## V8Mn (I4/mmm)
r2SCAN results
distance between the nearest vanadium and manganese atoms: 2.52 Å
NN V–V separation: 2.56 Å

## HfIn2I2Br4 (C2/m, monoclinic)
r2SCAN+rVV10 results
enthalpy of formation: -1.09 eV per atom

## Al2GaFe5 (P4/mmm, tetragonal)
r2SCAN results
largest atomic magnetic moment: 2.75 Bohr magnetons
J_s: 0.88 T

## alpha-strontium disilicide, Si(2p3/2) photoemission peak
HSE06 results
core-level binding energy referenced to the Fermi level: 99.34 eV

## InZn2SbO6 (R3, rhombohedral)
r2SCAN results
largest linear electro-optic coefficient: 2.14 pm/V
maximum electro-optic figure of merit n³r: 19.3 pm/V
highest n³r normalized by the relative permittivity in the field direction: 1.13 pm/V

## Sm3OSF5 (Pm, monoclinic)
r2SCAN results
cell volume per atom: 14.9 Å³/atom

## Zr2PrF11 (Ibam, orthorhombic)
r2SCAN results
remark: 4f levels left out
dE_g/dP: 41.2 meV/GPa
calculated volumetric deformation potential of the energy gap: -3.52 eV
calculated direct band gap deformation potential ∂E_g,dir/∂ln V: -3.89 eV
bulk modulus of elasticity: 85.6 GPa

## LiNbO3-type ScFeO3, 600 K
r2SCAN+U results
median mean free path of heat-carrying phonons: 19 nm
median velocity of the phonons responsible for heat conduction: 4.1 km s⁻¹
median heat-carrier lifetime: 4.1 ps

## YPd6Ga4 (P-6m2), neutral Y-on-Pd antisite (4-fold site), 33-atom cell, from the pure elements
AM05 results
remark: doubtful: it includes the strain energy of another functional's geometry
defect formation energy: 1.31 eV

## AmSi2 (I41/amd)
r2SCAN results
ε_2^inter(3 eV): 11
ε_2^inter(5 eV): 11

## SnNiCdO4 (Imma, orthorhombic)
r2SCAN+U shifted to the HSE06 gap results
refractive index n (λ → ∞): 1.99
optical dielectric constant: 3.98
refractive index at 589 nm: 2.06
long-wavelength Δn: 0.044
birefringence (λ = 589 nm): 0.048
direct-transition absorption onset at α = 1 × 10⁴ cm⁻¹: 3.28 eV

## Al4Cu2Co(100) slab (C2/m, monoclinic), slab thickness = 12.5 Å
LDA results
remark: doubtful: it includes the strain energy of another functional's geometry
surface energy γ: 1.32 J/m2